| compound | space group | functional | result |
|---|---|---|---|
| PdAgSb4 | P4/mmm | r²SCAN | conventional cell volume 151.9 Å³; number of formula units Z 1 |
| monoclinic Ag₂Fe₄S₇ | C2 | r²SCAN | conventional cell volume 549.6 Å³; number of formula units Z 2 |
| monoclinic In₈Ga₁₆PN₂₃ | Pm | HSE06 | conventional cell volume 617.8 Å³; number of atoms in the cell 48; volume per atom 12.87 Å³ |
| rhombohedral RuMoN₂ | R3̄m | r²SCAN | conventional cell volume (hexagonal axes) 118.6 Å³; number of formula units Z 3; volume per atom 9.884 Å³ |
| α-ZrW₂O₈ | - | RPBE | conventional cell volume 821.0 Å³; number of atoms in the cell 44 |
| tetragonal ZrVCo₄Ga₂ | P4/mmm | r²SCAN | conventional cell volume 102.8 Å³; number of formula units Z 1; volume per atom 12.85 Å³ |
| triclinic AgGaCl₃Br | P1 | HISS | conventional cell volume 198.5 Å³; number of atoms in the cell 6; volume per atom 33.09 Å³ |
| MgAgAs | F-43m | r²SCAN | conventional cell volume 240.5 Å³; number of atoms in the cell 12; volume per atom 20.04 Å³ |
| Al2AsSb | P3m1 | GGA-PBEsol | conventional cell volume 104.1 Å³; number of formula units Z 1 |
| KNa2SbSe3S | Cm | r²SCAN | conventional cell volume 451.7 Å³; number of atoms in the cell 16; volume per atom 28.23 Å³ |
| trigonal Pb₅Ge₃O₁₁ | P3 | r²SCAN | conventional cell volume 982.1 Å³; number of atoms in the cell 57 |
| orthorhombic KRb₃Br₄F₄ | Amm2 | r²SCAN | conventional cell volume 625.7 Å³; number of atoms in the cell 24 |
| monoclinic GaAl₂AsSb₂ | Pm | PET-OMat-S (machine-learned potential) | conventional cell volume (Z = 2) 334.5 Å³ |
| tetragonal Zr₄NiP | P4/nbm | r²SCAN | conventional cell volume 222.7 Å³; number of formula units Z 2 |
| rhombohedral Pd₃H₄ | R3̄m | r²SCAN+rVV10 | conventional cell volume (hexagonal axes, 21 atoms) 179.6 Å³ |
| cubic Y₃ScPt₄Bi₄ | P4̄3m | LDA | conventional cell volume (Z = 1) 281.7 Å³ |
| orthorhombic Sr₂VMoO₆ | Fmm2 | r²SCAN+U | conventional cell volume (Z = 8) 978.4 Å³; volume per atom 12.23 Å³ |
| K2TaNbO6 | R3m | MACE-MPA-0 (machine-learned potential) | conventional cell volume (hexagonal axes) 402.2 Å³; number of formula units Z 3 |
| rock-salt SrO | Fm-3m | SCAN | conventional cell volume (8 atoms) 137.4 Å³ |
| ZrN | P63/mmc | GGA-PBE | conventional cell volume 48.46 Å³; number of formula units Z 2 |
| trigonal CoNiSbI | P3m1 | GGA-PBEsol | conventional cell volume (4 atoms) 70.49 Å³ |
| orthorhombic AgNi₅ | Pmmm | EAM (force field) | conventional cell volume (Z = 1) 73.72 Å³; volume per atom 12.29 Å³ |
| VWRu2Ni4Si10 | C2 | GGA-PBEsol | conventional cell volume (36 atoms) 500.4 Å³ |
| rhombohedral CdBeSSe | R3m | HSE06 | conventional cell volume (hexagonal axes) 506.1 Å³; number of formula units Z 6 |